Calculated properties

* MoS7Se3W4 [Cm], freestanding sheet, 2 monolayers: r2SCAN+D3(BJ) (remark: doubtful) surface ionization energy 5.56 eV
* CsSeCN [Pnma], (100) surface, ending in Se over CsC, from the bulk band edges: r2SCAN+rVV10 surface ionization energy 5.56 eV
* TiTa3O6 [R-3], (10-11) surface: r2SCAN meta-GGA surface ionization energy 4.38 eV
* PbC2O4·2H2O [Pnma], (100) surface, top layer 2 O, then PbH2, from the bulk band edges: r2SCAN+rVV10 surface ionization energy 6.25 eV